Simulation summary

Ca2NbN3 (space group C2/c), (110) surface, ending in Ca over N and Ca by DFT (r2SCAN) -> calculated gap at face 1.20 eV
WCoBa2O6(110) (space group Fm-3m), terminated by 2 O, with Ba2CoWO2 beneath by r2SCAN+U -> calculated gap at face 2.46 eV
Ag3SbSe2S2(001) (space group C2), terminated by half a plane of Ag, with Se beneath by r2SCAN+rVV10 -> calculated gap at face 0.54 eV
Cs2RbCoC6N6(001) (space group P2_1/c), terminated by half a plane of Cs2N2, with C beneath by DFT (r2SCAN) -> calculated gap at face 4.69 eV
CsHSi2O5 (space group Pnma), (010) surface, ending in half a plane of O over half a plane of H, half a plane of O, Si, CsO, Si, 2 O, H, 2 O and Si by DFT (r2SCAN) -> calculated gap at face 4.33 eV
ZnCd5O6(131) (space group C2/m), ZnCd5O6-terminated, with ZnCd5O6 beneath by DFT (r2SCAN) -> calculated gap at face 0.20 eV
Ba3Sn2O7 (space group Cmmm), (010) surface, ending in O over Ba by r2SCAN+rVV10 -> calculated gap at face 2.59 eV
RuMgO4(110) (space group P2/c), terminated by 2 O (out of 3 O), with O (out of 3 O) and O beneath by DFT (r2SCAN) -> calculated gap at face 0.00 eV